r²SCAN run on Mn5SiC (space group Cmcm, #63) finished: Fermi-level density of states = 0.56 per eV per atom
HSE06 run on LaBiO3 (space group Pnma) finished: calculated direct gap Eg^dir = 3.86 eV, calculated band gap in the presence of spin-orbit coupling = 3.55 eV, calculated SOC-corrected minimum direct gap = 3.58 eV
r²SCAN run on PtAsP (space group P213, #198) (remark: signs depend on the cell's orientation) finished: piezoelectric strain coefficient d14 = 0.0 pC/N
HSE06 run on RbCOF3 (space group P21/c, #14) finished: calculated Eg = 8.31 eV